Calculated properties

Crystal & Symmetry & Case & Functional & Remark & Result \\
\hline
KTcF$_{8}$ & P4/nmm & - & r2SCAN & - & occupation n_3p per K atom 6.0; band center ε_3p − E$_{VBM}$ of occupied K states -9.30 eV; occupation n_4d per Tc atom 3.8; band center ε_4d − E$_{VBM}$ of occupied Tc states -5.43 eV; occupation n_2p per F atom 5.4; band center ε_2p − E$_{VBM}$ of occupied F states -2.14 eV \\
Ag$_{2}$Mn(BO$_{3}$)$_{2}$ & R$\bar{3}$ & - & HSE06 & - & computed smallest direct band-gap energy E$_{g}$,dir 2.70 eV \\
YCd$_{2}$ & P6/mmm & - & PET-OMAD-S (machine-learned potential) & - & formation enthalpy -0.39 eV/atom \\
Fe$_{2}$OF$_{3}$ & Cmcm & - & r²SCAN+U shifted to the HSE06 gap & - & computed absorption onset relative to the band gap 1.79 eV; optical absorption edge at 10 μm⁻¹ (direct transitions only) 3.19 eV; coefficient of direct absorption for 589 nm light 0.00 per μm; photovoltaic efficiency limit of a 0.5 μm film from direct optical transitions 1.6 % \\
Rb2Pt(OH)6 & R-3 & - & r2SCAN & - & magnitude of e²qQ/h at the O site 8.87 MHz; highest-frequency O NQR line 2.48 MHz; electric field gradient V$_{zz}$ at H 3.88 ×10²¹ V/m²; hydrogen electric field gradient (EFG) asymmetry parameter 0.07; magnitude of e²qQ/h at the H site 0.268 MHz; highest-frequency H NQR line 0.206 MHz \\
PbVNO$_{2}$ & P4/mmm & lattice parameters set to PbTaNO$_{2}$ values & r2SCAN & - & computed energy gap 0.00 eV \\
SrCaZnBi$_{2}$ & Cmc2$_{1}$ & - & r²SCAN + spin-orbit coupling & The undoped crystal's own electrons and holes change the coefficient by 10 μV/K or more up to 10¹⁹ per cm³ at 300 K, up to 10²⁰ at 600 K and up to 10²⁰ at 900 K, and the second set's often at heavier doping and lower temperature too. Those values, of which some even have their sign reversed, hang on the overlap, and on giving electrons and holes the same relaxation time. r2SCAN can close a real gap. HSE06 gives these bands no gap & ratio of a-axis electrical conductivity to relaxation time at 300 K without doping 7.8 ×10¹⁸ per Ω m s; ratio of a-axis electrical conductivity to relaxation time at 600 K without doping 11 ×10¹⁸ per Ω m s; ratio of a-axis electrical conductivity to relaxation time at 900 K without doping 14 ×10¹⁸ per Ω m s; conductivity-to-relaxation-time ratio (undoped, b direction, 300 K) 2.6 ×10¹⁸ per Ω m s; conductivity-to-relaxation-time ratio (undoped, b direction, 600 K) 3.5 ×10¹⁸ per Ω m s; conductivity-to-relaxation-time ratio (undoped, b direction, 900 K) 4.7 ×10¹⁸ per Ω m s \\
Ta$_{4}$GeB & P4/mcc & - & r2SCAN & - & mean imaginary dielectric constant ε₂ due to interband transitions at wavelengths of 800 to 2500 nm 32 \\
Sc$_{10}$CoRu & P$\bar{1}$ & - & MACE-MPA-0 (machine-learned potential) & - & volume per atom 21.9 Å³ per atom \\
KCuRhF$_{6}$ & Imma & - & HSE06 & - & computed energy gap 3.46 eV \\
Ba$_{5}$SrTe$_{6}$ & C2/m & - & r²SCAN+rVV10 & - & Sr–Te nearest-neighbor distance 3.41 Å; Ba–Te nearest-neighbor distance 3.48 Å \\
TaPd & P4/nmm & - & r2SCAN & - & relative change in cell parameter a (%) for a relative volume change of 1% 0.30; percentage lattice strain Δc/c at 1% volume dilatation 0.40 \\
AlPS$_{4}$ & P$\bar{4}$2c & $\mathrm{Si_{Al}}$ & r²SCAN+rVV10 with HSE06 band edges & - & ZPL position for hole capture by a center of charge 0 2.25 eV; Franck–Condon shift for hole capture at charge 0 1.16 eV; mean energy of the phonons coupled to hole capture by a centre of charge 0 28 meV; lower bound on the Huang–Rhys factor S for hole capture in charge state 0 41.5; classical activation barrier to radiationless hole capture at a centre of charge 0 0.26 eV; photoluminescence peak energy for radiative recombination of a valence-band hole with the defect in charge state 0 1.09 eV \\
Rb$_{2}$LiBS$_{3}$ & C2 & - & HSE06 & - & computed smallest direct band-gap energy E$_{g}$,dir 4.13 eV; computed band gap with SOC 4.06 eV \\
Zn4Te3S & Pmn21 & - & r²SCANh & - & formation enthalpy -0.69 eV/atom \\
Ni$_{6}$GeAs & P4/mmm & - & r2SCAN & - & ω$_{p}$ 3.04 eV; v$_{F}$,rms 2.65 ×10⁵ m/s; ρ$_{0}$ × λ 15.8 ×10⁻¹⁶ Ω m²; lowest plasma frequency ω$_{p}$ 2.73 eV; ħω_p (max) 3.18 eV; ρλ along the most favorable axis 14.2 ×10⁻¹⁶ Ω m² \\
K$_{2}$MgGeS$_{4}$(100) & C2 & 10.6 Å slab & PBEsol & - & computed energy gap 2.37 eV \\
SrCe$_{4}$S$_{8}$ & C2/m & - & HSE06 & - & computed smallest direct band-gap energy E$_{g}$,dir 1.11 eV \\
Co$_{3}$Cr$_{3}$Sb$_{2}$O$_{16}$ & P1 & - & r²SCAN+U shifted to the HSE06 gap & - & 589 nm refractive index for polarization 19° off the c-axis 2.43; refractive index at 589 nm in a direction 53° from the a axis 2.71; n (λ = 589 nm, E at 25° to b) 3.11 \\
BaGeO2(OH)2 & Cc & - & r2SCAN & - & volume per atom 13.1 Å³ per atom \\
ZnSe$_{2}$O$_{5}$ & Pbcn & holes & HSE06 + spin-orbit coupling & - & peak τ-scaled power factor σS²/τ at 300 K 6.3 ×10¹⁰ W/(m K² s); peak τ-scaled power factor σS²/τ at 600 K 16 ×10¹⁰ W/(m K² s); peak τ-scaled power factor σS²/τ at 900 K 24 ×10¹⁰ W/(m K² s) \\
Mo$_{3}$B$_{4}$ & Immm & - & r2SCAN & - & volume per atom 9.6 Å³ per atom \\
Mn3Pd4Ag & Pmmm & - & r²SCAN + spin-orbit coupling & - & magnetocrystalline anisotropy K 0.31 MJ/m³; E$_{MAE}$ 0.079 meV per magnetic atom; anisotropy field 1.7 T; magnetic hardness parameter κ 1.38; theoretical (BH)_max 41 kJ/m³; spin contribution to the magnetization 0.46 T \\
Sc9Sn3C2 & P-3m1 & - & r2SCAN & - & C11 170 GPa; C12 54.7 GPa; C13 43.7 GPa; C33 180 GPa; C44 48.3 GPa; C14 -13.3 GPa \\
Ta$_{2}$S$_{5}$ & Pm & - & r²SCAN+rVV10 & - & crystal density 6.28 g/cm^3; energy above the convex hull of competing phases 18 meV/atom; E$_{coh}$ per atom 5.63 eV/atom; total DOS at the Fermi energy 0.15 per eV per atom \\
Pt$_{2}$ScO$_{6}$ & P$\bar{3}$1m & - & r2SCAN & - & orbital-resolved DOS at E$_{F}$ for Pt 5d (eV⁻¹ per Pt atom) 0.75; orbital-resolved DOS at E$_{F}$ for Sc 3d (eV⁻¹ per Sc atom) 0.063; orbital-resolved DOS at E$_{F}$ for O 2p (eV⁻¹ per O atom) 0.44 \\
RhAsSe & P213 & holes & HSE06 + spin-orbit coupling & - & Seebeck coefficient S at T = 900 K and doping concentration 1e+18 cm⁻³ 714 uV/K; Seebeck coefficient S at T = 900 K and doping concentration 1e+19 cm⁻³ 517 uV/K; Seebeck coefficient S at T = 900 K and doping concentration 1e+20 cm⁻³ 321 uV/K; Seebeck coefficient S at T = 900 K and doping concentration 1e+21 cm⁻³ 141 uV/K \\
amorphous Hf$_{31.7}$Lu$_{7.9}$O$_{30.2}$N$_{30.2}$ & - & - & r²SCAN+rVV10 & a learned potential made the glass & harmonic vibrational heat capacity per unit mass at 100 K 0.110 J/g·K; harmonic vibrational heat capacity per unit mass at 150 K 0.156 J/g·K; harmonic vibrational heat capacity per unit mass at 200 K 0.193 J/g·K; harmonic vibrational heat capacity per unit mass at 250 K 0.220 J/g·K; harmonic vibrational heat capacity per unit mass at 300 K 0.240 J/g·K; harmonic vibrational heat capacity per unit mass at 400 K 0.266 J/g·K \\
Bi2TiO5 & Pnma & - & r²SCAN shifted to the HSE06 gap & - & refractive index at 589 nm for light polarized along a 2.38; refractive index along the b axis at 589 nm 2.38; refractive index at 589 nm for light polarized along c 2.31 \\
BaMgO2 & P4/nmm & - & HSE06 & - & volume per atom 15.0 Å³ per atom \\
TeSe$_{2}$(0001) & R$\bar{3}$m & terminated by Se over Te & r²SCAN+rVV10 & - & specific surface energy 0.16 J/m² \\
WNb6 & C2/m & - & TM & - & density of electronic states g(E) within roughly 0.4 eV on either side of the Fermi level 1.252 states/eV per atom \\